the InTaO4(110)/MgTiO3(10-14) interface was studied in r2SCAN+rVV10 with HSE06 band edges, where its valence offset (film less substrate) equals 0.592 eV and its conduction offset (film less substrate) equals 0.685 eV.

Within r2SCAN+rVV10 with HSE06 band edges, the cubic CdS(110)/InGaP2(112) [zincblende (110)] interface, lattice match 2 (remark: not checked against measurements) is found to have a valence offset (film less substrate) of -1.00 eV and a conduction offset (film less substrate) of -0.67 eV.

Within r2SCAN+rVV10 with HSE06 band edges, the Ga4GeO8(001)/PbZrO3(001) interface is found to have a valence offset (film less substrate) of -0.86 eV and a conduction offset (film less substrate) of -0.14 eV.

Within r2SCAN+rVV10 with HSE06 band edges, the HfSe2(0001)/InSb(110) interface is found to have a valence offset (film less substrate) of -0.896 eV and a conduction offset (film less substrate) of 0.0140 eV.

F-43m GaSb(111)B on P63/mmc MoSe2(0001), fit 2 was studied in r2SCAN+rVV10 with HSE06 band edges, where its valence offset (film less substrate) equals 1.12 eV and its conduction offset (film less substrate) equals 0.332 eV.

Within r2SCAN+rVV10 with HSE06 band edges, the cubic CdSe(110)/ZrSiO4(100) interface is found to have a valence offset (film less substrate) of 2.79 eV and a conduction offset (film less substrate) of -2.31 eV.

Within r2SCAN+rVV10 with HSE06 band edges, the Ta3N5(110)/cubic ZnS(100) interface is found to have a valence offset (film less substrate) of -0.49 eV and a conduction offset (film less substrate) of -1.66 eV.

Within r2SCAN+rVV10 with HSE06 band edges, the Ba4Sb2O(001)/InGaN2(010) [wurtzite (10-10)] interface is found to have a valence offset (film less substrate) of 1.03 eV and a conduction offset (film less substrate) of 0.39 eV.

Cmcm CaSO4(010) on R-3c AlF3(01-12) was studied in r2SCAN+rVV10 with HSE06 band edges, where its valence offset (film less substrate) equals 2.97 eV and its conduction offset (film less substrate) equals 0.446 eV.

Within r2SCAN+rVV10 with HSE06 band edges, the La3TaO7(100)/SrTiN2(001) interface is found to have a valence offset (film less substrate) of -1.84 eV and a conduction offset (film less substrate) of 1.17 eV.

Within r2SCAN+rVV10 with HSE06 band edges, the LiBr(110)/AlGaN2(100) [wurtzite (11-20)] interface is found to have a valence offset (film less substrate) of -1.04 eV and a conduction offset (film less substrate) of 0.70 eV.

Within r2SCAN+rVV10 with HSE06 band edges, the ZnWO4(010)/ZnF2(100) interface is found to have a valence offset (film less substrate) of 1.71 eV and a conduction offset (film less substrate) of -0.09 eV.